| crystal | symmetry | method | result |
|---|---|---|---|
| monoclinic In$_8$N$_5$P$_3$ | Pm, No. 6 | r2SCAN meta-GGA | density of states within about 0.4 eV of the Fermi level 0.064 states/eV per atom |
| C14 Laves phase DyRe$_2$ | - | r2SCAN meta-GGA | absorption of a small sphere in water (400 to 700 nm) 13 μm²/μm³; absorption of a small sphere in water (700 to 1350 nm) 3.3 μm²/μm³ |